Crystal	Symmetry	Functional	Remark	Result
Sc4Co	I41/amd	DFT-r2SCAN	-	cell volume (20 atoms) 442.2 Å³
AgScH	P4/nmm	DFT-r2SCAN	-	cell volume V 82.38 Å³; number of atoms in the cell 6; volume per atom 13.73 Å³
BaRuNiGe2	I-4m2	SevenNet-0 (machine-learned potential)	doubtful: it relaxed to a cell whose proportions differ from the given one's by over 8%	volume of the conventional unit cell (Z = 2) 212.0 Å³; volume per atom 21.20 Å³
TiZrSr$_2$O$_6$	I4/m	r²SCAN+D3(BJ)	-	unit cell volume 255.7 Å³; number of formula units Z 2
Zn$_2$Ca$_3$P$_4$	C2/m	GAM	-	unit cell volume 370.7 Å³; number of formula units Z 2
TcMoSc$_5$C$_7$	Amm2	DFT-PBEsol	-	unit cell volume 338.0 Å³; number of formula units Z 2
HfCuKTe$_3$	P2$_1$/m	DFT-r2SCAN	-	unit-cell volume 363.6 Å³; number of formula units Z 2; volume per atom 30.30 Å³
Al$_2$In$_4$Y$_3$	C2/m	DFT-r2SCAN	-	unit cell volume 426.1 Å³; number of atoms in the cell 18
Zn$_3$CdCaSe$_5$	Imm2	optPBE-vdW	-	conventional cell volume (Z = 2) 545.2 Å³; volume per atom 27.26 Å³
B$_3$AlP$_4$	Cm	DFT-r2SCAN	-	unit cell volume 219.3 Å³; number of atoms in the cell 16
Al$_4$P$_3$As	R$\bar{3}$m	DFT-HSE06	-	cell volume V (hexagonal axes) 395.3 Å³; number of formula units Z 3
MnCoS$_3$	P2$_1$/m	DFT-PBEsol	-	unit cell volume 143.8 Å³; number of atoms in the cell 10; volume per atom 14.38 Å³
ZnMgO$_2$	I4$_1$/amd	DFT-r2SCAN	-	unit cell volume 152.2 Å³; number of formula units Z 4
Ga$_9$Rh$_2$	I4/m	DFT-r2SCAN	-	volume of the conventional unit cell 380.8 Å³; number of formula units Z 2
PdTl$_2$As$_4$Se$_6$S$_2$	P$\bar{1}$	r²SCAN+rVV10	-	cell volume V 394.1 Å³; number of formula units Z 1
InPO$_4$·H$_2$O	P$\bar{1}$	r²SCAN+rVV10	-	conventional cell volume (Z = 2) 181.6 Å³